Simulation summary

At the PET-MAD-S 1.6 (machine-learned potential) level, MgHfCuZn in No. 44 shows a conventional cell volume (Z = 2) of 129.7 Å³.

According to DFT-PBEsol, CdHg4Se2Te3 in No. 119 has a cell volume V of 642.6 Å³, a number of formula units Z of 2 and a volume per atom of 32.13 Å³.

At the DFT-PBEsol level, HfScIr2 in P4/mmm shows a conventional cell volume of 67.14 Å³, a number of formula units Z of 1 and a volume per atom of 16.78 Å³.

At the DFT (r2SCAN) level, V2MoO8 in No. 35 shows a unit cell volume (Z = 2) of 289.0 Å³.

According to MS0, SrCuSn in No. 194 has a unit cell volume of 161.8 Å³ and a number of atoms in the cell of 6.

At the DFT (r2SCAN) level, Zn3BN3 in P-6 shows a unit-cell volume of 331.8 Å³, a number of formula units Z of 4 and a volume per atom of 11.85 Å³.

At the DFT (r2SCAN) level, Ti2GaC in No. 160 shows a volume of the conventional unit cell (hexagonal axes, Z = 3) of 163.7 Å³.

According to AM05, ScInGa3AlN6 in No. 8 has a volume of the unit cell (Z = 2) of 298.8 Å³.

At the DFT (r2SCAN) level, antiperovskite Y3AlC shows a unit cell volume (Z = 1) of 116.8 Å³.

According to BEEF-vdW, Np in P4/nmm has a unit cell volume (4 atoms) of 74.46 Å³ and a volume per atom of 18.62 Å³.

According to DFT (LDA), Ag2Al in No. 59 has a volume of the unit cell (6 atoms) of 94.18 Å³ and a volume per atom of 15.70 Å³.

At the PET-MAD-S 1.6 (machine-learned potential) level, MoGa in No. 198 shows a unit cell volume of 121.9 Å³, a number of formula units Z of 4 and a volume per atom of 15.23 Å³.

At the DFT (r2SCAN) level, AlNi in No. 65 shows a unit cell volume (Z = 6) of 165.0 Å³.

According to DFT (r2SCAN), Ta2Ru3 in No. 139 has a volume of the conventional unit cell of 156.1 Å³ and a number of formula units Z of 2.

At the r2SCAN+rVV10 level, Ba2BeNpS5 in No. 36 shows a unit cell volume (36 atoms) of 912.6 Å³ and a volume per atom of 25.35 Å³.

At the DFT (r2SCAN) level, Sr2AuSb in No. 38 shows a unit cell volume (8 atoms) of 257.7 Å³.

At the PET-OMat-S (machine-learned potential) level, HgGa2Se4 in C2 shows a unit cell volume of 381.1 Å³ and a number of formula units Z of 2.

According to DFT (r2SCAN), Ba2PdMoTe4 in No. 132 has a unit cell volume (16 atoms) of 527.7 Å³.

At the DFT (r2SCAN) level, Nb2MoGa2 in P4/mbm shows a volume of the conventional unit cell of 161.5 Å³ and a number of atoms in the cell of 10.

At the DFT-PBEsol level, TaSbO5 in Pmmm shows a volume of the conventional unit cell of 192.2 Å³, a number of atoms in the cell of 14 and a volume per atom of 13.73 Å³.

According to r2SCAN+rVV10, PaOClF2 in Pnma has a unit cell volume (20 atoms) of 384.4 Å³.

According to r2SCAN+D4, beta-MgCl2 has a volume of the unit cell of 66.33 Å³ and a number of formula units Z of 1.

According to DFT (r2SCAN), TiNi6Zn in No. 123 has a volume of the conventional unit cell of 89.44 Å³, a number of atoms in the cell of 8 and a volume per atom of 11.18 Å³.

At the DFT-PBE level, BaZn(CO3)2 in R-3c shows a volume of the conventional unit cell (hexagonal axes, Z = 6) of 775.2 Å³ and a volume per atom of 12.92 Å³.